Calculated properties

1. NaAlS2 (P-4m2): r2SCAN meta-GGA conventional cell volume 90.67 Å³, number of atoms in the cell 4, volume per atom 22.67 Å³
2. K3Cu3MnF12 (C2/c): HSE06 hybrid DFT conventional cell volume (Z = 4) 1071 Å³, volume per atom 14.09 Å³
3. WB2 (R-3m): optB86b-vdW conventional cell volume (hexagonal axes, 9 atoms) 86.11 Å³, volume per atom 9.568 Å³
4. MgZn5O6 (P3m1): PET-OMat-S (machine-learned potential) conventional cell volume 148.6 Å³, number of atoms in the cell 12
5. MnCr7 (I4/mmm): r2SCAN+rVV10 (remark: doubtful) conventional cell volume (16 atoms) 206.4 Å³, volume per atom 12.90 Å³
6. Y2Ti3O7S2 (Cmc21): r2SCAN meta-GGA conventional cell volume 830.5 Å³, number of formula units Z 4, volume per atom 14.83 Å³
7. Zn2NBr (Pnma): DFT (PBE) conventional cell volume (16 atoms) 299.7 Å³
8. GaAlPSb (P3m1): DFT (PBEsol) conventional cell volume 98.10 Å³, number of atoms in the cell 4, volume per atom 24.53 Å³
9. FeNi12Al3 (P4/mmm): r2SCAN meta-GGA conventional cell volume (16 atoms) 175.0 Å³
10. AgSb2Te4 (R-3m): rVV10 conventional cell volume (hexagonal axes, 21 atoms) 656.5 Å³
11. InAl3O6 (R3): DFT (PBE) conventional cell volume (hexagonal axes) 292.0 Å³, number of atoms in the cell 30, volume per atom 9.733 Å³
12. Sr4BiSb (Cmmm): PBE+D3(BJ) conventional cell volume (Z = 4) 900.0 Å³